Calculated properties

Task: estimate the PET-MAD-S 1.6 (machine-learned potential) result for AlLaZn [Imm2].
Answer: unit-cell volume 277.9 Å³ and number of formula units Z 4

Task: estimate the DFT-PBEsol result for AgAuSc [P4/mmm].
Answer: unit cell volume 107.3 Å³ and number of atoms in the cell 6